Computed values

With optB88-vdW, we obtain for TeS₃ (space group Im-3m, #229) a volume of the conventional unit cell (Z = 2) of 173.9 Å³. Calculations on Co4Ni2Pt3 (space group C2/m) with DFT (r2SCAN) yield a volume of the conventional unit cell (18 atoms) of 226.6 Å³. Calculations on hexagonal-diamond germanium (space group P6₃/mmc, #194) with GFN1-xTB (tight binding) yield a volume of the conventional unit cell (4 atoms) of 97.41 Å³. With DFT (r2SCAN), we obtain for ThFeCoAl (space group Pmma) a volume of the conventional unit cell (8 atoms) of 144.9 Å³. With WC, we obtain for Li₂CaNb₂O₇ (space group I4/mmm, #139) a volume of the conventional unit cell of 279.6 Å³, a number of atoms in the cell of 24 and a volume per atom of 11.65 Å³. With DFT (r2SCAN), we obtain for Sc₆Al₄B₉ (space group P-3m1, #164) a volume of the conventional unit cell of 467.0 Å³, a number of formula units Z of 2 and a volume per atom of 12.29 Å³. With hybrid DFT (HSE06), we obtain for IrRhIn₂ (space group P4/mmm, #123) a volume of the conventional unit cell of 66.01 Å³ and a number of atoms in the cell of 4. Calculations on SrIrGe₂ (space group Cmcm, #63) with DFT (r2SCAN) yield a volume of the conventional unit cell of 340.6 Å³, a number of formula units Z of 4 and a volume per atom of 21.29 Å³. Calculations on Sn₃Ge₂Si (space group Imm2, #44) with DFT (r2SCAN) yield a volume of the conventional unit cell (12 atoms) of 336.8 Å³. With DFT (r2SCAN), we obtain for CaNiPd₃O₈ (space group R-3m, #166) a volume of the conventional unit cell (hexagonal axes) of 521.0 Å³ and a number of atoms in the cell of 39. With DFT (LDA), we obtain for ZrNi₅ (space group F-43m, #216) a volume of the conventional unit cell of 279.7 Å³, a number of atoms in the cell of 24 and a volume per atom of 11.66 Å³. With DFT (PBE), we obtain for RhCo3 (space group P-6m2) a volume of the conventional unit cell (Z = 1) of 47.98 Å³. With DFT (PBEsol), we obtain for Ca₂ScAgS₄ (space group P2/m, #10) a volume of the conventional unit cell (Z = 1) of 162.5 Å³. Calculations on AlB2-type yttrium diboride with DFT (LDA) yield a volume of the conventional unit cell (3 atoms) of 34.70 Å³. With DFT (LDA), we obtain for Cd₄Se₃S (space group P-43m, #215) a volume of the conventional unit cell of 213.7 Å³ and a number of atoms in the cell of 8. Calculations on Na₃Ag₂AuC₆ (space group C2/m, #12) with hybrid DFT (HSE06) yield a volume of the conventional unit cell (Z = 2) of 454.2 Å³ and a volume per atom of 18.92 Å³.